DFT results

Task: estimate the DFT (PBE) result for alpha-Sn (space group Fd-3m).
Answer: volume of the conventional unit cell (8 atoms) 294.7 Å³ and volume per atom 36.84 Å³

Q: What does DFT-LDA give for WMoS4 (space group P-6m2)?
A: The volume of the conventional unit cell is 101.1 Å³, the number of atoms in the cell is 6 and the volume per atom is 16.85 Å³.

Task: estimate the r2SCAN meta-GGA result for K1 N2 Ta1 (space group Pna2<sub>1</sub>, no. 33).
Answer: volume of the conventional unit cell (Z = 4) 296.3 Å³ and volume per atom 18.52 Å³

Task: estimate the HISS result for URu2Si2 (space group I4/mmm) (remark: not the ground state).
Answer: volume of the conventional unit cell (10 atoms) 162.6 Å³

Q: What does r2SCAN+SOC give for Al2 Cu1 (space group C2/c, no. 15)?
A: The volume of the conventional unit cell (12 atoms) is 171.2 Å³.

Task: estimate the r2SCAN meta-GGA result for ZrTaNb4N6 (space group Cm).
Answer: volume of the conventional unit cell (Z = 2) 265.8 Å³

Q: What does r2SCAN+U+rVV10 give for H2 I4 Mn1 (space group P-1, no. 2)?
A: The volume of the conventional unit cell (7 atoms) is 209.5 Å³.

Q: What does MACE-MPA-0 (machine-learned potential) give for Ca1 Co4 Ge4 Yb1 (space group Cmmm, no. 65)?
A: The volume of the conventional unit cell is 324.7 Å³, the number of atoms in the cell is 20 and the volume per atom is 16.23 Å³.

Q: What does r2SCAN meta-GGA give for Ba3 Sb4 Zn2 (space group C2/m, no. 12)?
A: The volume of the conventional unit cell (18 atoms) is 607.7 Å³.

Task: estimate the HSE12s result for Hf1 Ni1 Si3 Ti1 (space group Amm2, no. 38).
Answer: volume of the conventional unit cell (Z = 2) 178.2 Å³

Q: What does r2SCAN meta-GGA give for BaAgO2 (space group P4/mmm)?
A: The volume of the conventional unit cell is 66.96 Å³ and the number of atoms in the cell is 4.

Q: What does PET-OMat-S (machine-learned potential) give for zirconium disulfide (space group P2<sub>1</sub>/c, no. 14)?
A: The volume of the conventional unit cell (12 atoms) is 252.0 Å³ and the volume per atom is 21.00 Å³.